Simulation summary

trigonal CaMg₇O₈ (P3m1) was studied in r2SCAN+D3(BJ), where its cell volume (Z = 1) equals 195.3 Å³.
Within r2SCAN+rVV10, Mo3S7 (P1) is found to have a cell volume of 1601 Å³, a number of formula units Z of 8 and a volume per atom of 20.01 Å³.
Within r²SCAN, monoclinic Ti₆NbAl₅ (P2/m) is found to have a volume of the conventional unit cell of 196.0 Å³ and a number of atoms in the cell of 12.
tetragonal Ta₈Si₃Ge (P422) was studied in MACE-MPA-0 (machine-learned potential), where its unit cell volume equals 196.3 Å³, its number of formula units Z equals 1 and its volume per atom equals 16.36 Å³.